Simulation summary

| Crystal | Symmetry | Case | Functional | Remark | Result |
|---|---|---|---|---|---|
| Bi3SbO2S4 | #8 | - | DFT (r2SCAN) | - | calculated lowest direct band-gap energy E_dir 1.835 eV |
| In2AlSe4 | #121 | - | r²SCAN+rVV10 | - | ε′(633 nm) 6.3; imaginary part of the dielectric function at 633 nm 1.3 |
| Al4SnO7 | #31 | Sb replacing Sn, under the most favorable growth conditions for the defect | r²SCAN with HSE06 band edges | further charges may be stable | formation energy with the Fermi level at midgap 1.50 eV |
| Ba4SrSb3O12 | #229 | 121Sb Mössbauer effect | DFT (r2SCAN) | - | Sb Mössbauer isomer shift with respect to InSb 3.60 mm/s; Sb Mössbauer quadrupole coupling constant e²qQ 12.47 mm/s; main component V_zz of the EFG tensor at Sb -28.4 ×10²¹ V/m²; EFG asymmetry parameter η at the Sb site 0.00 |